| Crystal | Theory | Remark | Vibrational entropy at 300 K [k_B per atom] | Zero-point energy (ZPE) [meV atom⁻¹] |
|---|---|---|---|---|
| amorphous Ta54Pb25Zr21 oxide | r2SCAN+rVV10 | a learned potential made the glass | 2.75 | 65.2 |
| amorphous Si₀.₁₁₄B₀.₈₈₆:H (12 at.% H, 2.146 g/cc) | r2SCAN+rVV10 | a learned potential made the glass | 0.989 | 130 |